Computed values

- Rb₂LiCl₃ (rubidium lithium chloride) in #63: r²SCAN+rVV10 volume of the unit cell 654.7 Å³, number of formula units Z 4
- Ba4LaTa10O30 in Imm2: r2SCAN cell volume (Z = 2) 1241 Å³, volume per atom 13.79 Å³
- WTaSi (tungsten tantalum silicide) in #46: PBEsol cell volume (Z = 4) 180.6 Å³
- intermetallic RuCuAl₄ in #12: HSE06 cell volume V (Z = 2) 167.2 Å³
- rock-salt HgS in Fm-3m: PET-OMat-S (machine-learned potential) cell volume V 173.7 Å³, number of formula units Z 4
- Ti₂WO₆ (titanium tungsten oxide) in #31: r²SCAN+U volume of the unit cell (18 atoms) 195.3 Å³, volume per atom 10.85 Å³
- bismuth monotelluride (BiTe) in #225: PBEsol unit cell volume (Z = 4) 262.0 Å³
- intermetallic SrMg₆Al₂ in #123: rSCAN conventional cell volume (Z = 1) 218.1 Å³
- ScTa₃N₆ (scandium tantalum nitride) in #148: r2SCAN conventional cell volume (hexagonal axes, 60 atoms) 703.8 Å³, volume per atom 11.73 Å³
- intermetallic CoCu₂Pd₃In₆ in #10: PET-OMat-S (machine-learned potential) volume of the unit cell 237.6 Å³, number of formula units Z 1
- VCr₂C (vanadium chromium carbide) in #63: r2SCAN volume of the conventional unit cell 157.8 Å³, number of atoms in the cell 16
- chalcopyrite LiGaTe2 in I-42d: HSE06 volume of the conventional unit cell (16 atoms) 480.6 Å³, volume per atom 30.04 Å³